Computed values

crystal, symmetry, method, volume per atom [A^3/atom]
triclinic RbSn2MoF8, P-1, r2SCAN+U, 17.6